Computed values

* Al28.57Mg14.29O57.14 glass, substitutional boron on the aluminum site, mean over sites: r2SCAN (remark: the same calculation in HSE06 failed its lab check; a learned potential made the glass) (1+/0) level relative to the valence band maximum -0.02 eV, (0/1-) level relative to the valence band maximum 4.55 eV
* TiRuAl in Amm2, #38, +1.5% uniaxial strain along [001]: rev-vdW-DF2 calculated bandgap 0.00 eV
* Ga6N2P3As in P3m1, #156: r2SCAN softest optical mode frequency at q = 0 (negative if unstable) 46.82 1/cm
* BaAg2GeSe3S in P1, #1: r2SCAN + spin-orbit coupling (remark: The undoped crystal's own electrons and holes change the coefficient by 10 μV/K or more up to 10¹⁹ per cm³ at 900 K, and the second set's often at heavier doping and lower temperature too. Those values hang on the gap, and on giving electrons and holes the same relaxation time. r2SCAN usually makes a gap too narrow. HSE06 gives these bands a gap of 1.13 eV) S (undoped, τ ∝ 1/DOS, 300 K) 196 μV/K, S (undoped, τ ∝ 1/DOS, 600 K) 126 μV/K, S (undoped, τ ∝ 1/DOS, 900 K) 105 μV/K
* Ni5Te2O12 in C2: r2SCAN+U E above hull 112 meV atom⁻¹, crystal density 5.74 g/cm³, spin-orbit-corrected formation energy per atom -1.071 eV/atom
* Zn2AuGaTe4 in I-42m, at 300 K: r2SCAN+rVV10 κ_L along a in a single 100 nm grain 1.1 W/m·K, b-axis κ_ph within one 100 nm crystallite 1.1 W/m·K, lattice thermal conductivity along the c axis within a single 100 nm grain 0.84 W/m·K
* Cu2In2S3Te in C2, #5: PET-OMat-S (machine-learned potential) average volume per atom 23.8 Å^3/atom
* K2Na3InCl6 in C2/m, #12: r2SCAN E_g (r2SCAN, no SOC) 3.26 eV
* MnCoAs in Pnma, #62: r2SCAN Co–As nearest-neighbor distance 2.31 Å, Mn–As nearest-neighbor distance 2.55 Å
* B2 AgCd: r2SCAN spectral reflectance R(λ) at 450 nm 65 %, spectral reflectance R(λ) at 550 nm 59 %, spectral reflectance R(λ) at 633 nm 57 %, spectral reflectance R(λ) at 650 nm 64 %
* CoTeI in Pmmn, +0.8% uniaxial strain along [100]: OFR2 calculated bandgap 0.00 eV
* P63mc GaN(10-10) on F-43m SiC(111)B: r2SCAN+rVV10 (remark: this method missed its lab check) valence band discontinuity ΔE_v (positive if higher in the film) -0.73 eV, conduction band discontinuity ΔE_c (positive if higher in the film) -0.09 eV; vs experiment: the interface of GaN with SiC: valence band offset 0.48 eV (in size, (0001) face, type II, capacitance-voltage); the interface of SiC with GaN: conduction band offset 0.62 eV (in size, on 6H-SiC, type-II)
* BiRhTe in P2_13, #198: strained cells' levels (r2SCAN, without spin-orbit coupling) CBM deformation potential E_def 2.4 eV
* NbMo in Cmm2, #35: HSE06 calculated bandgap 0.00 eV
* Li2AgRuF8 in Cmmm: r2SCAN Li-site V_zz -0.045 ×10²¹ V/m², η of the EFG at Li 0.43, absolute value of the nuclear quadrupole coupling constant of lithium 0.043 MHz, highest pure quadrupole resonance frequency of lithium 0.022 MHz, Ag-site V_zz 6.44 ×10²¹ V/m², η of the EFG at Ag 0.37
* YCu2GaAl in P4/nmm, #129: r2SCAN optical absorption per unit volume of a small spherical particle in water between 400 and 700 nm 25 μm²/μm³, optical absorption per unit volume of a small spherical particle in water between 700 and 1350 nm 4.3 μm²/μm³